First-principles data

r2SCAN with HSE06 band edges predicts that a substitutional Ni impurity at the Mg site (NiMg) in tetragonal Cu1 In1 Mg2 S4 (space group I4̄2m, No. 121) (remark: further charges may be stable) has a N_unpaired (q = +1) of 3, a N_unpaired (q = 0) of 2 and a N_unpaired (q = -1) of 1.
r2SCAN+rVV10 gives monoclinic La1 Rb2 S4 Y1 (space group P2/m, No. 10) an EFG tensor eigenvalue Vzz for La of 6.83 ×10²¹ V/m², a lanthanum electric field gradient (EFG) asymmetry parameter of 0.38, a magnitude of CQ(La) of 34.0 MHz, a highest ν_NQR(La) of 7.18 MHz, an EFG tensor eigenvalue Vzz for Y of 2.53 ×10²¹ V/m² and an yttrium electric field gradient (EFG) asymmetry parameter of 0.02.
r2SCAN+U gives trigonal Fe1 O6 Pd1 Sb1 (space group P3̄1c, No. 163) a vibrational free energy F_vib at T = 50 K of 74 meV atom⁻¹, a vibrational free energy F_vib at T = 100 K of 73 meV atom⁻¹, a vibrational free energy F_vib at T = 200 K of 66 meV atom⁻¹, a vibrational free energy F_vib at T = 298 K of 53 meV atom⁻¹, a vibrational free energy F_vib at T = 600 K of -22 meV atom⁻¹ and a vibrational free energy F_vib at T = 1000 K of -176 meV atom⁻¹.
r2SCAN+U gives NiFeO3 (space group R3) (at 300 K) a phonon thermal conductivity in the a direction inside one 100 nm grain of 7.4 W/(m·K), a phonon thermal conductivity in the b direction inside one 100 nm grain of 7.4 W/(m·K) and a c-axis lattice thermal conductivity of a single 100 nm grain of 7.0 W/(m·K).
DFT (r2SCAN) predicts that a (112̄0)-oriented surface of hexagonal C1 Ca1 F1 O3 Rb1 (space group P6̄m2, No. 187) (slab thickness = 10.2 Å) has a γ_surf of 0.48 J/m².
DFT (PBEsol) predicts that cubic Ga1 La3 O1 (space group Pm3̄m, No. 221) (remark: without LO-TO splitting) has a highest phonon wavenumber at q = 0 (without LO–TO splitting) of 388 cm-1.
DFT (r2SCAN) gives MgAgAs-type LuNiSb a static dielectric constant of 19.7.
r2SCAN+D3(BJ) predicts that As substituting for Se in MgAg2SnSe4 (space group I-42m) (12.5% As) (remark: doubtful) has a cell spin magnetic moment of 0.500 μ_B and a max. atomic spin moment ms of 0.141 μ_B.